Calculated properties

Cr4S3Se3 in R3 by SevenNet-l3i5 (machine-learned potential) → cell volume V (hexagonal axes, 30 atoms) 565.0 Å³
cubic Ba2FePbO6 in Fm-3m, cubic by r2SCAN (remark: not the ground state) → cell volume V 556.0 Å³, number of atoms in the cell 40